Simulation summary

| Formula | Space group | System | Functional | Remark | Static relative permittivity |
|---|---|---|---|---|---|
| MgCdZn2S4 | R3m | - | r2SCAN | - | 8.3 |
| Cs3Cu2P2Rb | #6 | - | r2SCAN | doubtful | 12.5 |
| Cu2O3Sr | #65 | - | PBEsol+U | - | 13.5 |
| NaV2O4 | C2/c | - | r²SCAN+U, with HSE06's ε∞ | - | 35.1 |
| F6LiRb2Y | #225 | - | N12 | - | 9.8 |
| CsGdMo2O8 | P2/c | - | r²SCAN and HSE06 | - | 10.1 |
| PS2ScSe2 | #2 | - | r²SCAN and r²SCAN+rVV10 | - | 9.2 |
| Cs2CaCl2I2 | I4/mmm | - | r²SCAN+D4 | - | 5.9 |
| zinc-blende AsB | - | - | PBE+D3 | - | 9.8 |
| Al4AsInSb4 | #8 | - | PBEsol | doubtful | 14.4 |
| AgCuIn2S4 | #82 | - | r2SCAN | - | 11.2 |
| Ag2GeTe4Zn | #82 | - | r²SCAN and r²SCAN+rVV10 | - | 13.7 |
| CaClO | #12 | - | PBEsol | - | 6.1 |
| C12H30I4N2 | #12 | under 6 GPa pressure | r2SCAN | - | 5.9 |
| wurtzite-derived N3PZn2 | - | - | r2SCAN | - | 10.4 |
| BiIMnSe2 | #12 | - | r²SCAN+rVV10 and PBEsol+U | - | 31.3 |